DFT results

Calculations on La5BiS4 [C2/m] with r2SCAN+rVV10 yield a number of electrons in occupied 5d states per La atom of 2.1, a number of electrons in occupied 4f states per La atom of 0.2, an occupied La 4f band centre relative to E<sub>F</sub> of -2.28 eV, a number of electrons in occupied 6s states per Bi atom of 1.5, an occupied Bi 6s band centre relative to E<sub>F</sub> of -10.87 eV and a number of electrons in occupied 6p states per Bi atom of 3.6.
Calculations on the ruthenium aluminide–cadmium telluride (110) interface with r2SCAN meta-GGA yield an interface energy E<sub>int</sub> of 1.06 J/m².
With AMSET (r2SCAN's bands fitted to HSE06's, with spin-orbit coupling), we obtain for perovskite CdSnO<sub>3</sub> (temperature: 300, bands: hse06, carriers: electrons, doping: 19) an n-type carrier mobility at 300 K computed with AMSET of 129 cm2/V·s, an electron mobility μ<sub>e</sub> at 300 K along the second-highest-mobility axis (AMSET) of 129 cm2/V·s, a ratio of POP to total scattering rate for electrons in the pristine crystal at T = 300 K of 99 %, a polar optical phonon scattering rate of electrons in the pure crystal at 300 K of 63.2 per ps, an electron mobility at n = 10¹⁹ cm⁻³ and 300 K (AMSET) of 177 cm2/V·s and an AMSET n-type conductivity at 300 K for n = 10¹⁹ cm⁻³ of 284 S/cm.
With r2SCAN meta-GGA, we obtain for SrLa<sub>2</sub>ThN<sub>4</sub> [Fmm2] an energy above the convex hull of 22 meV/atom, a cohesive energy per atom of 5.85 eV atom⁻¹, a D<sub>calc</sub> of 7.33 g/cc and a ΔH<sub>f</sub> (incl. SOC) of -1.512 eV atom⁻¹.
With r2SCAN meta-GGA, we obtain for LaTiGe [P4/nmm] a shear modulus of 40.2 GPa, an elastic modulus of 99.7 GPa, a ν of 0.24, a D<sub>calc</sub> of 6.02 g/cc, a bulk modulus under hydrostatic loading of 63.0 GPa and an elastic anisotropy (universal index) of 0.36.
With HSE06+SOC, we obtain for p-type transport in Cu<sub>2</sub>MgSiS<sub>4</sub> [Pmn2<sub>1</sub>] a S (600 K, doping 1e+18 cm⁻³) of 656 μV K⁻¹, a S (600 K, doping 1e+19 cm⁻³) of 458 μV K⁻¹, a S (600 K, doping 1e+20 cm⁻³) of 270 μV K⁻¹ and a S (600 K, doping 1e+21 cm⁻³) of 128 μV K⁻¹.
Calculations on Ca<sub>2</sub>CuP<sub>2</sub> [C2/m] with r2SCAN meta-GGA yield a B/G of 1.58, a v<sub>l</sub> of 6.14 km s⁻¹, a sound velocity v<sub>T</sub> (shear mode) of 3.59 km s⁻¹, an average acoustic velocity of 3.98 km s⁻¹, a Θ<sub>D</sub> of 436 K and a minimum lattice contribution to the thermal conductivity of 1.0 W/m-K.
With r2SCAN+U, we obtain for YCu3V4O12 [C2/m] a (ρλ)_max (worst transport axis) of 282 ×10⁻¹⁶ Ω m² and a transport spin polarization of 100 %.
Calculations on Mn<sub>6</sub>GaSnC<sub>2</sub> [P4/mmm] with r2SCAN meta-GGA yield an E<sub>form</sub> of -0.13 eV atom⁻¹.
Calculations on KAgCr2O7 [Pnma] with r2SCAN meta-GGA (remark: elastically unstable) yield a D<sub>calc</sub> of 3.67 g/cc.
With HSE06 hybrid DFT, we obtain for K<sub>3</sub>Ge(OH)S<sub>3</sub>·H<sub>2</sub>O [P-1] a calculated smallest direct gap of 4.50 eV and a calculated band gap including spin-orbit coupling of 4.39 eV. In experiments on it, the band gap is 3.7 eV (triclinic).
Calculations on Ca<sub>6</sub>AlSb<sub>2</sub> [P-62m] with r2SCAN+rVV10 yield an electronic density of states at the Fermi level N(E<sub>F</sub>) of 0.34 per eV per atom.
With r2SCAN meta-GGA, we obtain for La4O5 [P-3m1] a volume of 18.5 Å^3/atom.
Calculations on Ca<sub>2</sub>Pt<sub>5</sub>Ag<sub>5</sub> [Pmmm] with r2SCAN meta-GGA yield an ω<sub>p</sub> of 4.48 eV, an rms Fermi velocity ⟨v_F²⟩^(1/2) of 6.77 ×10⁵ m/s, a ρ·λ of 17.5 ×10⁻¹⁶ Ω m², a minimum plasma frequency of 4.12 eV, a largest intraband plasma frequency of 4.72 eV and a ρλ along the most favorable axis of 15.9 ×10⁻¹⁶ Ω m².
With r2SCAN meta-GGA, we obtain for La3Pd4Sn6 [Pnma] a La 5d PDOS at E<sub>F</sub> (states/eV/La atom) of 0.53, a La 4f PDOS at E<sub>F</sub> (states/eV/La atom) of 0.085, a Pd 4d PDOS at E<sub>F</sub> (states/eV/Pd atom) of 0.21, a Sn 5s PDOS at E<sub>F</sub> (states/eV/Sn atom) of 0.050 and a Sn 5p PDOS at E<sub>F</sub> (states/eV/Sn atom) of 0.34.
With HISS, we obtain for the (101) surface of Ti5Ru4Al [P4/mmm] (12.0 Å film) a work function of 3.62 eV.